Within r²SCAN, CaCuAs₂O₇ (P2₁/c) is found to have a highest mode slope of 6.2 cm-1/GPa, a highest mode Gruneisen parameter of 0.53, a least Gruneisen parameter of modes from 50 cm-1 of -0.2 and a bulk modulus of 80 GPa. TiVN₂ (P4/mmm) was studied in r²SCAN, where its highest mode slope equals 2.8 cm-1/GPa, its highest mode Gruneisen parameter equals 1.37, its least Gruneisen parameter of modes from 50 cm-1 equals 0.8 and its bulk modulus equals 283 GPa. Within r²SCAN, BaZn2Si2O7 (Cmcm) is found to have a highest mode slope of 5.6 cm-1/GPa, a highest mode Gruneisen parameter of 0.49, a least Gruneisen parameter of modes from 50 cm-1 of -5.3 and a bulk modulus of 90 GPa. Within r²SCAN, MnCo5Ga4 (P4/mmm) is found to have a highest mode slope of 2.9 cm-1/GPa, a highest mode Gruneisen parameter of 1.69, a least Gruneisen parameter of modes from 50 cm-1 of 1.24 and a bulk modulus of 175 GPa.